With PBE+D3(BJ), we obtain for Bi8TeSe5 in P2/m a unit-cell volume of 426.7 Å³ and a number of formula units Z of 1. With HSE06+D3, we obtain for In2Ge3Sb2 in Pc a conventional cell volume of 1590 Å³ and a number of atoms in the cell of 56. Calculations on SrCaZr2O6 in Cmmm with r2SCAN+D3(BJ)-ATM yield a unit cell volume (20 atoms) of 270.0 Å³. With r2SCAN+D3(BJ), we obtain for GaAl4Sb5 in R3m a conventional cell volume (hexagonal axes) of 867.5 Å³ and a number of formula units Z of 3. Calculations on Ca3Ag2Ga in P4/mmm with MACE-MPA-0 (machine-learned potential) yield a conventional cell volume (6 atoms) of 152.8 Å³ and a volume per atom of 25.46 Å³. With r²SCAN, we obtain for LiInSnF6 in R3 a unit-cell volume (hexagonal axes) of 405.0 Å³, a number of formula units Z of 3 and a volume per atom of 15.00 Å³. With r²SCAN, we obtain for NbCuAl2 in P4/mmm a unit cell volume of 59.04 Å³, a number of atoms in the cell of 4 and a volume per atom of 14.76 Å³. Calculations on Bi2AsS2 in C2/m with r2SCAN+rVV10 yield a volume of the conventional unit cell (20 atoms) of 515.8 Å³. With PET-OMat-S (machine-learned potential), we obtain for In2AlSb2As in P3m1 a unit cell volume of 192.0 Å³ and a number of formula units Z of 1. With MACE-MPA-0 (machine-learned potential), we obtain for In3PAs2 in C222 a unit cell volume (24 atoms) of 686.1 Å³. With HSE06, we obtain for AgAl5 in C2/m a volume of the unit cell of 199.3 Å³ and a number of atoms in the cell of 12. Calculations on CuNiF5 in P-1 with r2SCAN+U yield a unit cell volume of 152.3 Å³ and a number of formula units Z of 2. Calculations on Hf2ZrMoN2 in Amm2 with HSE06 yield a cell volume of 174.2 Å³, a number of atoms in the cell of 12 and a volume per atom of 14.52 Å³. Calculations on ZrNbV4 in F-43m with HSE12s yield a volume of the unit cell (Z = 4) of 369.5 Å³ and a volume per atom of 15.39 Å³. With MS0, we obtain for In3NAs2 in I-4m2 a cell volume V of 283.2 Å³ and a number of formula units Z of 2. With r²SCAN, we obtain for ScTaNi4Ga2 in P-6m2 a unit cell volume (Z = 1) of 110.1 Å³.